[PET-OMat-S (machine-learned potential)] MAX-phase CGaMn2: cell volume V (Z = 2) = 89.24 Å³
[r2SCANh] Ti2SnO6 (P-31m): volume of the unit cell (9 atoms) = 95.85 Å³, volume per atom = 10.65 Å³
[r²SCAN] AlGa2Y2 (Immm, #71): cell volume (10 atoms) = 218.0 Å³
[PET-OMat-S (machine-learned potential)] Pt6CdAl (P4/mmm): cell volume V (Z = 1) = 126.1 Å³
[r²SCAN] TiTa2Nb6 (C2/m): cell volume V = 322.5 Å³, number of atoms in the cell = 18
[r²SCAN] Hf2Zn2Ga (Cmmm): unit cell volume (Z = 2) = 170.3 Å³
[GGA-PBEsol] AlBN2 (Cm, #8): volume of the conventional unit cell (16 atoms) = 129.7 Å³
[GGA-PBE] PtSeTe (P3m1, #156): cell volume = 70.61 Å³, number of formula units Z = 1, volume per atom = 23.54 Å³
[GGA-PBEsol] AsCSc3 (Cmcm, #63): unit cell volume (20 atoms) = 335.4 Å³
[GGA-PBEsol] sulvanite Cu3NbS4 (P-43m, #215): cell volume V (8 atoms) = 159.4 Å³
[MACE-MPA-0 (machine-learned potential)] CuHgI4K (P222, #16): unit-cell volume = 332.3 Å³, number of formula units Z = 1
[r2SCAN+rVV10] Cs3F (Pm-3m, #221): unit cell volume = 223.2 Å³, number of formula units Z = 1